First-principles data

Compound; Space group; System; Method; Remark; Result
W4Cr5; I4/mmm; -; r2SCAN; -; "states at Fermi level with spin-orbit coupling 0.25 per eV per atom; cohesive energy with spin-orbit coupling 5.15 eV/atom"
Sn4S2Se5Te; P3m1; -; r2SCAN-L; doubtful: it includes the strain energy of another functional's geometry; energy of formation -0.4 eV per atom
rhombohedral intermetallic Y3MgIr8; No. 160; -; r2SCAN; -; "field gradient Vzz (Mg) -0.14 ×10²¹ V/m²; field gradient's asymmetry (Mg) 0.00; quadrupole coupling size (Mg) 0.650 MHz; highest NQR line (Mg) 0.195 MHz"
(100)-oriented orthorhombic intermetallic Zr2Ru5Ga2 surface; No. 63; -; r2SCAN; -; work function 4.3 eV
monoclinic calcium tin oxide (Ca2Sn3O8); No. 12; (110) facet, top layer O, then O and Ca; r2SCAN; -; surface energy 1.2 J/m²
(010)-oriented orthorhombic CuAl2Si2O7F2 surface; No. 62; top layer F, then Al; r2SCAN; -; surface energy 0.9 J/m²
tetragonal zirconium titanium nickel antimonide (Zr2TiNi4Sb4); No. 121; -; HSE06 + SOC; -; "undoped Seebeck coefficient (a, 600 K) 258 μV/K; undoped Seebeck coefficient (a, 900 K) 112 μV/K; undoped Seebeck coefficient (c, 600 K) -715 μV/K; undoped Seebeck coefficient (c, 900 K) -456 μV/K"
(20-1)-oriented monoclinic intermetallic Y2CuGa2 surface; No. 12; top layer Y, then YGa; r2SCAN; -; outer atoms move out from slab middle (Y) -0.08 Å
tetragonal NH4(HF)4F; No. 88; -; r2SCAN+rVV10; -; "rms displacement along one axis at 298 K (N) 0.181 Å; rms displacement along one axis at 298 K (H) 0.227 Å; rms displacement along one axis at 298 K (F) 0.207 Å"
cubic intermetallic LiZrPtGa; No. 216; -; PBEsol; without LO-TO splitting; top optical phonon 389 cm⁻¹
orthorhombic intermetallic V6Mo5Rh; No. 71; -; r2SCAN; -; "nearest neighbours (V–Mo) 2.62 Å; nearest neighbours (V–Rh) 2.65 Å"
melt-quenched amorphous Hf0.69Zr0.2Al0.11O1.95; -; -; r2SCAN; a learned potential made the glass; static dielectric constant 18.667
cubic mercury cadmium telluride (Hg3CdTe4); No. 215; -; r2SCAN+rVV10; -; "interband ε2 (0.5 eV) 3.0; interband ε2 (0.75 eV) 3.0; interband ε2 (1 eV) 3.2; interband ε2 (1.25 eV) 3.5; interband ε2 (1.5 eV) 4.2; interband ε2 (2 eV) 12"
C15 LaNi2; No. 227; -; r2SCAN; -; "plasma frequency 3.67 eV; rms Fermi velocity 4.22 ×10⁵ m/s; resistivity times mean free path 15.8 ×10⁻¹⁶ Ω m²"
rhombohedral K7CaLu2B15O30; No. 155; -; r2SCAN; -; "field gradient Vzz (Ca) -4.16 ×10²¹ V/m²; field gradient's asymmetry (Ca) 0.00; quadrupole coupling size (Ca) 4.10 MHz; highest NQR line (Ca) 0.879 MHz; field gradient Vzz (Lu) -7.29 ×10²¹ V/m²; field gradient's asymmetry (Lu) 0.00"
Ce2CuSbS5; Ima2; -; r2SCAN; -; "electron density of states mass 30 m_e; effective density of conduction states at 300 K 4.2e+21 per cm³; distance to the next conduction band of its spin 0.00 eV; hole density of states mass 24 m_e; effective density of valence states at 300 K 2.9e+21 per cm³; distance to the next valence band of its spin 0.01 eV"
orthorhombic (NO2)BiF6; No. 65; -; r2SCAN+rVV10; -; "nearest neighbours (N–O) 1.11 Å; nearest neighbours (Bi–F) 1.99 Å"
triclinic Cd(C4H3N2Cl)2(SCN)2; No. 2; -; r2SCAN+rVV10; -; "mean Bader basin volume (Cd) 15.5 Å³; mean Bader basin volume (C) 9.4 Å³; mean Bader basin volume (N) 16.4 Å³; mean Bader basin volume (H) 5.7 Å³; mean Bader basin volume (S) 29.3 Å³; mean Bader basin volume (Cl) 30.1 Å³"
orthorhombic intermetallic Ca3Ni3Cu; No. 63; -; r2SCAN; -; volume 19 Å³ per atom
tetragonal CeMn(AsO4)2; No. 119; -; r2SCAN+U; -; "elastic constant (C11) 202 GPa; elastic constant (C12) 55.5 GPa; elastic constant (C13) 97.4 GPa; elastic constant (C33) 284 GPa; elastic constant (C44) 47.6 GPa; elastic constant (C66) 19.1 GPa"
In2ZrCl6; P-31m; at 3 GPa; r2SCAN+rVV10; -; "lattice constant a 7.265 Å; lattice constant c 5.331 Å; density 3.636 g/cm³; mean distance to the nearest neighbour 2.581 Å"
cubic barium copper manganese oxide (BaCu3Mn4O12); No. 204; -; HSE06; -; calculated band gap 0.2 eV
hexagonal gold cobalt sulfide (AuCoS2); No. 194; -; r2SCAN+rVV10; -; mean electron mass 0.53 electron masses
monoclinic Fe(SeO3)F; No. 14; -; r2SCAN+U; -; "mean on site force constant (Fe) 268 N/m; mean on site force constant (Se) 509 N/m; mean on site force constant (O) 234 N/m; mean on site force constant (F) 119 N/m"
monoclinic cadmium zinc oxide (CdZnO2); No. 8; -; r2SCAN; -; energy of formation -1.4 eV per atom
Ba2CaBi2CuF14; C2/c; -; r2SCAN+U; -; "quadrupole coupling size (Ca) 2.59 MHz; highest NQR line (Ca) 0.546 MHz; field gradient Vzz (Bi) 14.0 ×10²¹ V/m²; field gradient's asymmetry (Bi) 0.57; quadrupole coupling size (Bi) 143 MHz; highest NQR line (Bi) 23.1 MHz"
orthorhombic scandium aluminum nitride (ScAl3N4); No. 38; (010) in-plane biaxial strain of +2%; r2SCAN; -; "lattice constant a 3.237 Å; lattice constant b 6.311 Å; lattice constant c 9.193 Å; density 3.217 g/cm³; mean distance to the nearest neighbour 1.926 Å; shortest distance from Sc to its first shell of neighbours 2.045 Å"
rhombohedral scandium gallium nitride (Sc2GaN); No. 166; -; r2SCAN; -; mean interband ε2 from 800 to 2500 nm 11
tetragonal intermetallic Ti2VNi; No. 123; -; r2SCAN + SOC; -; "orbital moments (spins along c, V) -0.016 μB; orbital moments (spins along a, V) -0.015 μB"
NaLiCa2AsP; Pm; 2 + 2 superlattice; r2SCAN+D3(BJ); -; volume 25 Å³ per atom
theta-Al2O3; -; N_O–Mg_Al complex; PBE0; "Mg_Al–N_O(+3) has rearranged away from the named sites; the host may rearrange around Mg_Al–N_O(+3)"; transition level above valence band (+3/+2) 0.77 eV
tetragonal lead zirconium oxide (Pb4Zr3O10); No. 139; -; HISS; -; mean electron mass 0.42 electron masses